| compound | space group | case | method | remark | calculated band gap Eg [eV] |
|---|---|---|---|---|---|
| MnB₄ | Pnnm, #58 | - | v2-sregTM | - | 0.0 |
| K2Sr2UO6 | C2/m | - | hybrid DFT (HSE06) | - | 4.3 |
| LaAgW₂O₈ | C2/m, #12 | - | hybrid DFT (HSE06) | - | 4.5 |
| Rb₅PdPoO₂ | P4/mmm, #123 | - | r²SCAN+rVV10 | - | 0.3 |
| Cs₂Sr(CO₃)₂ | R3̄m, #166 | - | hybrid DFT (HSE06) | - | 5.8 |
| GaAlBAs₃ | Imm2, #44 | (100)-oriented surface, 11.3 Å thick layer | DFT (r2SCAN) | - | 0.2 |
| ordered VW₀.₅Mo₀.₅ | Fm3̄m, #225 | - | hybrid DFT (HSE06) | - | 0.0 |
| RbNaCoMnSe3 | P-1 | - | DFT (r2SCAN) | - | 1.2 |
| Y₄AgTeSe₂ | P2/m, #10 | - | r²SCAN+rVV10 | - | 0.0 |
| LiHfRhSn | F4̄3m, #216 | - | hybrid DFT (HSE06) | - | 1.7 |
| Ge3I4Br2 | P-3m1 | - | hybrid DFT (HSE06) | - | 2.1 |
| PdCuIn₂ | P4/mmm, #123 | - | HISS | - | 0.0 |
| C₄H₉ClO₂S | P2₁/c, #14 | - | hybrid DFT (HSE06) | - | 6.1 |
| ordered Rb₀.₅K₁.₅NaBi | P3m1, #156 | - | hybrid DFT (HSE06) | - | 0.4 |
| CaMgO₂ | R3̄m, #166 | - | r²SCAN+rVV10 | - | 5.0 |
| BiSb11 | Cm | - | hybrid DFT (HSE06) | - | 0.0 |
| Tl₇InO₁₂ | R3̄, #148 | - | HSE06 with spin-orbit coupling | - | 0.5 |
| MgPb₃SnS₅ | R3m, #160 | (112̄0)-oriented surface, 8.1 Å thick layer | HSEsol | doubtful: the cells may differ in a second way, such as a distortion that only some of them made, so their differences needn't come from the stated change | 2.0 |
| Tl₃CdBr₆ | P2₁/c, #14 | - | r²SCAN+rVV10 | - | 0.0 |
| ZrRu₄Si₃ | P4/mmm, #123 | - | LDA (VWN) | - | 0.0 |
| Ca₂V₃O₈ | C2/m, #12 | (001)-plane biaxial strain: -1.5% | HISS | - | 3.7 |
| K₃In₂GaO₆ | C2/m, #12 | - | DD-r²SCANH+SOC | - | 5.3 |
| C₁₂H₂₄MnN₆O₂S₄ | P2₁/c, #14 | P = 2 GPa | HSE06+D3(BJ) | - | 4.3 |
| C2H6Cd | P21/c | at 2 GPa | r²SCAN+D3(BJ) | - | 4.2 |